{"formula": "ThSe2 (001) (Pnma) with a Pt (111) (Fm-3m) overlayer, lattice match 2", "xc": "r²SCAN+rVV10", "remark": "this method failed a lab check: work of separation", "interfacial work of separation [J/m²]": 2.14}
{"formula": "CuGaTeSe", "sg": "I212121", "case": "for T = 600 K", "xc": "r²SCAN+rVV10", "cubic-to-harmonic force ratio in percent at classical thermal displacements": 30, "four-phonon percentage of the total scattering rate of heat-carrying phonons": 24, "percentage contribution of tunneling to thermal conductivity": 4}